## Be₂CdZnSe₄ (R3m, rhombohedral)
PET-MAD-S 1.6 (machine-learned potential) results
conventional cell volume (hexagonal axes): 510.0 Å³
number of formula units Z: 3

## NaLiH₆PtO₆ (P3, trigonal)
r²SCAN+D3(BJ) results
conventional cell volume (Z = 1): 120.0 Å³
volume per atom: 8.003 Å³

## Cu₂CrSiSe₄ (Pmn2₁, orthorhombic)
PBEsol results
conventional cell volume: 335.6 Å³
number of formula units Z: 2

## ScMn₄P₂ (P4₂/mnm, tetragonal)
r²SCAN results
conventional cell volume: 167.7 Å³
number of atoms in the cell: 14

## TiSi3O8 (P2/m)
PBEsol results
conventional cell volume (Z = 1): 101.7 Å³
volume per atom: 8.476 Å³

## KLaSSe (R3m, rhombohedral)
PET-OMat-S (machine-learned potential) results
conventional cell volume (hexagonal axes, 12 atoms): 373.7 Å³

## Ag8Hg3MnGe4O16 (Imm2)
r²SCAN results
conventional cell volume (64 atoms): 942.7 Å³

## V₃Se₄S₂ (P6̄m2, hexagonal)
r²SCAN+rVV10 results
conventional cell volume (Z = 1): 181.0 Å³

## Hg₃In₂Te₄ (C2/c, monoclinic)
r²SCAN+rVV10 results
conventional cell volume: 1151 Å³
number of formula units Z: 4
volume per atom: 31.97 Å³

## PtPd₄Bi (C2/m, monoclinic)
optB86b-vdW results
conventional cell volume: 197.8 Å³
number of formula units Z: 2
volume per atom: 16.48 Å³

## In₅P₂AsSb₂ (R3m, rhombohedral)
r²SCAN+SOC results
conventional cell volume (hexagonal axes): 897.6 Å³
number of formula units Z: 3

## LiCuGeSe₃ (P1, triclinic)
PBEsol results
conventional cell volume (12 atoms): 262.3 Å³

## Sc₂SeS₂ (Immm, orthorhombic)
r²SCAN results
conventional cell volume (Z = 2): 228.5 Å³

## diplatinum silicide (I4/mmm, tetragonal)
HSE06 results
conventional cell volume: 91.98 Å³
number of formula units Z: 2

## TiTaSe₂Te₂ (P6̄m2, hexagonal)
rVV10 results
conventional cell volume (Z = 1): 153.3 Å³

## K₃NaCr₂O₈ (P3̄m1, trigonal)
PET-OMat-S+D3(BJ) (machine-learned potential) results
conventional cell volume: 223.0 Å³
number of formula units Z: 1

## Sn₃S₂Se (P3̄m1, trigonal)
MACE-MPA-0 (machine-learned potential) results
conventional cell volume (6 atoms): 156.0 Å³

## Ca₂Zn₂Sb₃ (C2/m, monoclinic)
r²SCAN+rVV10 results
conventional cell volume (Z = 4): 728.6 Å³

## Li₂Y₃CoC₃ (P4₂/mmc, tetragonal)
r²SCAN results
conventional cell volume: 286.9 Å³
number of atoms in the cell: 18
volume per atom: 15.94 Å³

## ZrPd₃Au₂ (Cmmm, orthorhombic)
MACE-MPA-0 (machine-learned potential) results
conventional cell volume: 203.1 Å³
number of atoms in the cell: 12

## antiperovskite AlY₃C
PBEsol results
conventional cell volume (5 atoms): 113.2 Å³

## NbPtSe₂Te₂ (P2/m, monoclinic)
PBE results
conventional cell volume: 160.6 Å³
number of atoms in the cell: 6
volume per atom: 26.76 Å³

## TiAlN (I4̄m2, tetragonal)
r²SCAN results
conventional cell volume: 141.7 Å³
number of formula units Z: 4

## ErPdAsP (P4/nmm)
MACE-MPA-0 (machine-learned potential) results
conventional cell volume: 149.1 Å³
number of atoms in the cell: 8

## Al₄NP₂As (P3m1, trigonal)
r²SCAN results
conventional cell volume: 146.4 Å³
number of atoms in the cell: 8
volume per atom: 18.30 Å³

## BeMg₃S₄ (I4̄2m, tetragonal)
PET-OMat-S+D3(BJ) (machine-learned potential) results
conventional cell volume (16 atoms): 318.3 Å³
volume per atom: 19.89 Å³

## Ga₅AlN₆ (P31m, trigonal)
PET-OMat-S (machine-learned potential) results
conventional cell volume (Z = 1): 138.7 Å³

## Sr₆CTeCl₆ (P4/mmm, tetragonal)
r²SCAN results
conventional cell volume (14 atoms): 442.3 Å³

## ScH2 (Cmce)
PBE results
conventional cell volume: 107.2 Å³
number of atoms in the cell: 12

## dicobalt silicide (Pnma, orthorhombic)
OFR2 results
conventional cell volume (Z = 4): 123.7 Å³

## RbCrMoF₆ (C2/c, monoclinic)
r²SCAN+U results
conventional cell volume: 656.6 Å³
number of atoms in the cell: 36

## Dy₂MgTiO₆ (P2₁/c, monoclinic)
r²SCAN+rVV10 results
conventional cell volume: 222.8 Å³
number of atoms in the cell: 20